Crystal, Symmetry, Theory, Calculated layer band gap [eV]
C16H12CoN2O6, "P2_1/c, #14", HSE, 3.96
Br2Se2V, "P-1, #2", HSE, 2.34
Cl2O6S2Zn, "P-3, #147", HSE, 6.20
ClCrS, "Pmmn, #59", HSE, 2.08
Se8Sn3Te, "R-3m, #166", HSE, 0.88
Br3LaNY, "C2/m, #12", HSE, 3.00
HgSeCl, P-1, HSE, 2.03
GeTe, "Pnma, #62", HSE, 1.18